First-principles data

orthorhombic Ag2Si2O5 (Pbcn) by DFT-r2SCAN => field gradient Vzz (Ag) -8.80 ×10²¹ V/m², field gradient's asymmetry (Ag) 0.55, field gradient Vzz (Si) -2.35 ×10²¹ V/m², field gradient's asymmetry (Si) 0.18
orthorhombic MnPt3Cu (Cmcm) by DFT-r2SCAN => field gradient Vzz (Mn) -1.64 ×10²¹ V/m², field gradient's asymmetry (Mn) 0.19, quadrupole coupling size (Mn) 13.1 MHz, highest NQR line (Mn) 3.90 MHz, field gradient Vzz (Cu) -1.93 ×10²¹ V/m², field gradient's asymmetry (Cu) 0.07
Cu12Ge3Si (P4/mmm) by DFT-r2SCAN => field gradient Vzz (Si) -0.36 ×10²¹ V/m², field gradient's asymmetry (Si) 0.00
rhombohedral La6CoZnIn2 (R-3) by DFT-r2SCAN => field gradient Vzz (In) 5.70 ×10²¹ V/m², field gradient's asymmetry (In) 0.00, quadrupole coupling size (In) 106 MHz, highest NQR line (In) 17.7 MHz